First-principles data

[PBEsol] Ce4Mn4SiGe3 [I4mm]: volume of the conventional unit cell = 442.2 Å³, number of formula units Z = 2
[r2SCAN] TiLuO3Br [C2/m]: unit cell volume (24 atoms) = 364.6 Å³, volume per atom = 15.19 Å³
[r2SCAN] PdIrNb14 [Cmmm]: cell volume V (Z = 2) = 559.7 Å³
[r2SCAN] RbSCN (rubidium thiocyanate) [Pbcm]: unit cell volume (Z = 4) = 374.9 Å³
[PBEsol] Y3CoNi2Al3 [P-62m]: unit cell volume = 157.8 Å³, number of formula units Z = 1
[r2SCAN] IrSrBN [P4/nmm]: cell volume V (8 atoms) = 114.7 Å³
[r2SCAN] Sn2InBr5 [I4/mcm]: volume of the conventional unit cell (32 atoms) = 1029 Å³
[PBE] YKS2 [R-3m]: unit cell volume (hexagonal axes, 12 atoms) = 315.0 Å³
[HSE06] ZnRuTiHf [I4/mmm]: unit cell volume = 259.2 Å³, number of formula units Z = 4
[r2SCAN] ordered Cd0.25Hg0.75Te [R3m]: cell volume (hexagonal axes) = 850.7 Å³, number of atoms in the cell = 24
[r2SCAN+U+rVV10] ReVCl6 [P-1]: volume of the unit cell = 359.7 Å³, number of atoms in the cell = 16, volume per atom = 22.48 Å³
[AFQMC] cubic perovskite rubidium trifluorozincate [Pm-3m]: volume of the conventional unit cell (5 atoms) = 69.12 Å³